When holes in Pd(AsF6)2 (P-1) is calculated with r²SCAN + spin-orbit coupling (remark: The undoped crystal's own electrons and holes change the coefficient by 10 μV/K or more up to 10¹⁹ per cm³ at 600 K and up to 10²⁰ at 900 K, and the second set's often at heavier doping and lower temperature too. Those values, of which some even have their sign reversed, hang on the gap, and on giving electrons and holes the same relaxation time. r2SCAN usually makes a gap too narrow. HSE06 gives these bands a gap of 2.97 eV; The holes are so heavy that they may hop rather than move in bands, which the calculation assumes), the thermoelectric power at 600 K and a carrier density of 1e+18 cm⁻³ is 130 uV/K, the thermoelectric power at 600 K and a carrier density of 1e+19 cm⁻³ is 590 uV/K, the thermoelectric power at 600 K and a carrier density of 1e+20 cm⁻³ is 403 uV/K and the thermoelectric power at 600 K and a carrier density of 1e+21 cm⁻³ is 198 uV/K.
When p-type transport in wurtzite aluminium antimonide (P63mc) is calculated with HSE06 + spin-orbit coupling, the thermoelectric power at 600 K and a carrier density of 1e+18 cm⁻³ is 486 uV/K, the thermoelectric power at 600 K and a carrier density of 1e+19 cm⁻³ is 296 uV/K and the thermoelectric power at 600 K and a carrier density of 1e+20 cm⁻³ is 146 uV/K.